DFT results

1. monoclinic Ga₂O₃, Ca(Ga)-Mg(Ga) complex: HSE06 hybrid DFT (remark: shallow levels aren't counted) lowest stable charge -2 e
2. rutile GeO2 [P42/mnm], N on O's site: HSE06 hybrid DFT (remark: shallow levels aren't counted) lowest stable charge -1 e